{"compound": "Li2MoTe3", "space_group": "No. 2", "method": "r2SCAN", "calculated density [g cm⁻³]": 4.94, "energy relative to competing phases [meV per atom]": 64, "cohesive energy [eV/atom]": 3.28, "electronic density of states at the Fermi level N(EF) [per eV per atom]": 0.10}
{"compound": "Zn3HgW2O8", "space_group": "No. 1", "system": "ε = +2.4% along [001], all other strain components zero", "method": "r2SCAN", "lowest zone-center optical phonon frequency (negative if imaginary) [cm^-1]": 29.50, "relative permittivity εr (electronic contribution, averaged over directions)": 5.983, "directionally averaged long-wavelength refractive index": 2.446}
{"compound": "Zn4Be3S6Se", "space_group": "R3m", "method": "PET-OMat-S (machine-learned potential)", "heat of formation [eV/atom]": -0.85}
{"compound": "MgCoCr4O8", "space_group": "No. 119", "system": "absolute temperature 600 K", "method": "r²SCAN+U", "a-axis phonon thermal conductivity κph [W m⁻¹ K⁻¹]": 20, "κL along b [W m⁻¹ K⁻¹]": 20, "phonon thermal conductivity parallel to c [W m⁻¹ K⁻¹]": 19}
{"compound": "Cs2EuBr2Cl2", "space_group": "I4/mmm", "method": "r²SCAN+rVV10", "zz component of the Cl electric-field-gradient tensor in its principal axis system [×10²¹ V/m²]": 1.30, "chlorine electric field gradient (EFG) asymmetry parameter": 0.87, "absolute value of the nuclear quadrupole coupling constant of chlorine [MHz]": 2.57, "highest Cl NQR frequency [MHz]": 1.44}
{"compound": "Fe6ZnGe", "space_group": "P4/mmm", "system": "+1.6% biaxial strain in the (001) plane", "method": "r2SCAN", "lowest zone-center optical phonon frequency (negative if imaginary) [cm^-1]": 159.8}
{"compound": "Zr3Te", "space_group": "No. 82", "system": "absolute temperature 600 K", "method": "r2SCAN", "frequency below which phonons contribute 50% of κL [cm^-1]": 41, "frequency below which phonons contribute 90% of κL [cm^-1]": 115}
{"compound": "K2CoO2", "space_group": "No. 14", "method": "r2SCAN", "mean atomic volume [Å^3/atom]": 18.7}
{"compound": "HgZn4SeTe4", "space_group": "No. 8", "method": "PET-OMAD-S (machine-learned potential)", "lowest zone-center optical phonon frequency (negative if imaginary) [cm^-1]": 23.80}
{"compound": "CaAg2Au4Ga", "space_group": "No. 166", "method": "r2SCAN", "reflectivity at 450 nm [%]": 73, "reflectivity at 550 nm [%]": 72, "reflectivity at 633 nm [%]": 73, "reflectivity at 650 nm [%]": 73}
{"compound": "CaPdTe", "space_group": "No. 194", "method": "r2SCAN", "interband part of Im ε(ω) at a photon energy of 0.5 eV": 3.5, "interband part of Im ε(ω) at a photon energy of 0.75 eV": 2.8, "interband part of Im ε(ω) at a photon energy of 1 eV": 2.6, "interband part of Im ε(ω) at a photon energy of 1.25 eV": 2.9, "interband part of Im ε(ω) at a photon energy of 1.5 eV": 3.7, "interband part of Im ε(ω) at a photon energy of 2 eV": 8.2}
{"compound": "BaPbAg2Te2F2", "space_group": "No. 99", "method": "GW (G0W0 from PBEsol)", "theoretical bandgap energy [eV]": 1.56}
{"compound": "Ba2Sb2O2Se3", "space_group": "No. 12", "method": "r²SCAN + SOC", "remark": "The undoped crystal's own electrons and holes change the coefficient by 10 μV/K or more up to 10¹⁸ per cm³ at 900 K, and the second set's often at heavier doping and lower temperature too. Those values hang on the gap, and on giving electrons and holes the same relaxation time. r2SCAN usually makes a gap too narrow. HSE06 gives these bands a gap of 1.39 eV", "Seebeck coefficient S of the undoped material in its most conductive direction at 600 K [uV/K]": -575, "Seebeck coefficient S of the undoped material in its most conductive direction at 900 K [uV/K]": -366, "Seebeck coefficient α without doping (second most conductive axis, T = 600 K) [uV/K]": 914, "Seebeck coefficient α without doping (second most conductive axis, T = 900 K) [uV/K]": 696, "thermopower S at 600 K (undoped, direction of third-highest electrical conductivity) [uV/K]": 764, "thermopower S at 900 K (undoped, direction of third-highest electrical conductivity) [uV/K]": 588}
{"compound": "PbGe2O6", "space_group": "No. 162", "method": "r2SCAN", "mean atomic volume [Å^3/atom]": 10.8}
{"compound": "Y3Ni6Al2(110) surface", "space_group": "No. 229", "method": "the study of a molecule's splitting in DFT (r²SCAN, on a path from the gas that only a learned potential relaxed)", "remark": "on the YNiAl side of (110)", "r2SCAN activation energy for H2 dissociation from the gas phase [eV]": 0}
{"compound": "Tl8HgO4", "space_group": "No. 12", "method": "r²SCAN+rVV10", "thallium 6s density of states at the Fermi energy per eV per thallium atom": 0.003, "thallium 6p density of states at the Fermi energy per eV per thallium atom": 0.003, "mercury 5d density of states at the Fermi energy per eV per mercury atom": 0.00, "oxygen 2p density of states at the Fermi energy per eV per oxygen atom": 0.007}
{"compound": "alpha-vanadium pentoxide(100) surface", "system": "7.1 Å thick film", "expt.": "V2O5 (Pmmn): surface electron affinity = 6.46 eV", "method": "LDA", "E_vac − E_CBM [eV]": 5.93}
{"compound": "Zr4Fe2Pt2Bi3Sb", "space_group": "No. 5", "method": "HSE06", "heat of formation [eV/atom]": -0.52}
{"compound": "Na3AgSn2O6", "space_group": "No. 12", "method": "r²SCAN shifted to the HSE06 gap", "theoretical absorption threshold measured from the band-gap energy [eV]": 1.22, "absorption threshold for vertical transitions at α = 10 μm⁻¹ [eV]": 4.62, "optical absorption coefficient for vertical transitions at a wavelength of 589 nm [per μm]": 0.00, "ideal solar cell efficiency for a 0.5 μm thick absorber with direct absorption only [%]": 3.3}
{"compound": "Li6CrH8", "space_group": "No. 225", "method": "r2SCAN", "DOS at EF [per eV per atom]": 0.10}
{"compound": "La4MnSe7(010) surface", "space_group": "No. 8", "system": "terminated by La4MnSe7 over La4MnSe7", "method": "r²SCAN+rVV10", "filled surface-state position with respect to the VB maximum [eV]": 0.37, "directionally averaged tensile surface stress [N/m]": 0.9}
{"compound": "1T-ferrous chloride", "expt.": "FeCl2 (hexagonal, R-3m): ordered moment = 4.4 μB (for Fe, neutron diffraction); FeCl2 (phase not stated): saturation magnetisation = 0.758 T (single crystal, along c, 1.3 K, field-induced saturation of a metamagnet)", "method": "r²SCAN+rVV10", "remark": "the magnetic order is undecided", "largest atomic magnetic moment [Bohr magnetons]": 3.55, "magnetic polarization J [T]": 0.74}
{"compound": "Ba2FeHfO6", "space_group": "No. 225", "method": "r²SCAN+U", "mean atomic volume [Å^3/atom]": 13.4}
{"compound": "silver manganese phosphate(011) surface", "space_group": "No. 2", "system": "terminated by 2 O over 2 O and Ag2MnP2, from the bulk band edges", "method": "r²SCAN+U", "E_vac − E_VBM [eV]": 5.79}
{"compound": "half-Heusler NbIrGe", "space_group": "F-43m", "method": "r²SCAN+SOC", "remark": "doubtful: it includes the strain energy of another functional's geometry", "heat of formation [eV/atom]": -0.74}
{"compound": "Nb5V", "space_group": "C2/m", "system": "(010) surface, 13.6 Å film", "method": "PBEsol", "mean nearest-neighbour distance [angstrom]": 2.698, "extent of the slab's atomic coordinates along the surface normal [angstrom]": 11.15, "shortest interatomic distance [angstrom]": 2.625}
{"compound": "HgCd3Cl8", "space_group": "No. 166", "system": "v_Hg defect", "method": "r²SCAN+rVV10 with HSE06 band edges", "remark": "further charges may be stable", "(+/0) thermodynamic transition level above the valence band edge [eV]": 0.54, "(+/0) thermodynamic transition level below the conduction band edge [eV]": 3.23, "(0/2-) thermodynamic transition level above the valence band edge [eV]": 1.32, "(0/2-) thermodynamic transition level below the conduction band edge [eV]": 2.46}
{"compound": "K5PPo", "space_group": "P4/mmm", "method": "HSE06", "theoretical bandgap energy [eV]": 0.79}
{"compound": "Ti5CoSb2", "space_group": "I4/mcm", "method": "r2SCAN", "absolute value of the nuclear quadrupole coupling constant of antimony [MHz]": 184, "highest Sb NQR frequency [MHz]": 50.1}
{"compound": "Pt2Ag8Au", "space_group": "No. 12", "method": "r2SCAN", "average Bader volume of Pt [Å3]": 18.8, "average Bader volume of Ag [Å3]": 16.0, "average Bader volume of Au [Å3]": 19.6}
{"compound": "Hf2ZnGe4", "space_group": "No. 63", "method": "r2SCAN", "reflectivity at 450 nm [%]": 52, "reflectivity at 550 nm [%]": 55, "reflectivity at 633 nm [%]": 58, "reflectivity at 650 nm [%]": 58}
{"compound": "cuprite cuprous oxide", "system": "interstitial As (As_i) diffusion, q=-1", "method": "HSE06", "remark": "The lowest form's or the saddle's largest moves, in the smaller cell and then in HSE06, add up to over 0.8 Å, so HSE06's value is less sure; this method missed its lab check", "ΔEm for three-dimensional migration [eV]": 0.84}